* Ba2CrTaS6 in Fm-3m: DFT (r2SCAN) hull distance 85 meV per atom, energy of cohesion 4.94 eV atom⁻¹, calculated density 5.18 g cm⁻³, ΔE<sub>f</sub> with SOC -1.611 eV atom⁻¹